Simulation summary

formula, space group, theory, unit cell volume [Å³], number of formula units Z
TiWAs2, Imm2, r2SCAN meta-GGA, 131.1, 2